compound  space group  method  result
LiGaS2O8  C2/m  r²SCAN  hole eff. mass (b direction) 1.4 mₑ; hole mass mh at 19 degrees from [101] 2.1 mₑ; hole mass mh at 10 degrees from [10−1] 4.6 mₑ
Rb2ZrSi3O9  P63/m  r²SCAN  basal-plane hole effective mass 8.2 mₑ; hole effective mass along c 3.2 mₑ
scandium oxysulfide  P-3m1  r²SCAN  basal-plane hole effective mass 0.58 mₑ; hole effective mass along c 7.4 mₑ
CoMoPoO6  P21212  r2SCAN+U+rVV10  hole eff. mass (b direction) 2.8 mₑ; effective hole mass parallel to a 3.2 mₑ; hole effective mass along c 17 mₑ
C32H30S2  P-1  r2SCAN+rVV10  mh* along [1−10] 2.3 mₑ; hole mass mh at 17 degrees from [11−1] 36 mₑ
KPuP2O8  C2/m  r²SCAN  hole eff. mass (b direction) 1.8 mₑ; hole mass mh at 16 degrees from [10−1] 3.7 mₑ
Ba2ThHfO6 (barium thorium hafnium oxide)  I4/m  r²SCAN  basal-plane hole effective mass 1.0 mₑ; hole effective mass along c 2.4 mₑ
C15H17ClO  P2_1  r2SCAN+rVV10  hole mass mh at 8 degrees from [10−1] 6.5 mₑ; hole eff. mass (b direction) 32 mₑ; mh* along [101] 39 mₑ